BaBiMg₂Sb (P3m1, #156); r²SCAN; electronic permittivity by r2SCAN 9.57
rock-salt LaN (Fm-3m); r²SCAN; electronic permittivity by r2SCAN 12.75
MgO₂Zn (Pna2₁, #33); r²SCAN; electronic permittivity by r2SCAN 3.38
F₁₂MgSb₂Ti (P3, #143); r²SCAN; electronic permittivity by r2SCAN 2.56
LuCuS2 (P3m1); r²SCAN; electronic permittivity by r2SCAN 7.47